Computed values

1. AgPt2Ba5 (I4/mcm): r²SCAN bare plasma frequency ω_pl 1.78 eV, RMS Fermi velocity 2.73 ×10⁵ m/s, electrical resistivity times electron MFP 45.6 ×10⁻¹⁶ Ω m², smallest principal plasma frequency 1.59 eV, maximum plasma energy ħω_p 2.11 eV, ρλ product along the best axis 33.4 ×10⁻¹⁶ Ω m²